Simulation summary

1. LuIBr (P21/m, #11): rev-vdW-DF2 density of states within about 0.2 eV of the Fermi level 0.663 states/eV per atom
2. PdNi2Y2 (Immm, #71): DFT-r2SCAN field gradient Vzz (Y) 4.84 ×10²¹ V/m², field gradient's asymmetry (Y) 0.86, field gradient Vzz (Ni) 6.36 ×10²¹ V/m², field gradient's asymmetry (Ni) 0.16, quadrupole coupling size (Ni) 24.9 MHz, highest NQR line (Ni) 12.5 MHz